Computed values

[r2SCAN] BiSc2RuO8 (Cmmm): band gap pressure coefficient = 0.2 meV/GPa, calculated band-gap deformation potential dE_g/d ln V = -0.03 eV, calculated dE_g^dir/d ln V = -0.07 eV, slope of ln(magnetic moment) vs. ln(volume) = 0.79, bulk modulus (K) = 175 GPa
[r2SCAN] γ-lithium beryllium silicate: band gap pressure coefficient = 61.2 meV/GPa, calculated band-gap deformation potential dE_g/d ln V = -7.01 eV, calculated dE_g^dir/d ln V = -7.01 eV, bulk modulus (K) = 115 GPa
[r2SCAN] AgHfO(PO4) (C2/c): band gap pressure coefficient = -4.6 meV/GPa, calculated band-gap deformation potential dE_g/d ln V = 0.41 eV, calculated dE_g^dir/d ln V = 0.41 eV, bulk modulus (K) = 90.1 GPa
[r2SCAN] CaRhTeO6 (P312): band gap pressure coefficient = -11.5 meV/GPa, calculated band-gap deformation potential dE_g/d ln V = 1.15 eV, calculated dE_g^dir/d ln V = 0.84 eV, slope of ln(magnetic moment) vs. ln(volume) = 0.09, bulk modulus (K) = 100 GPa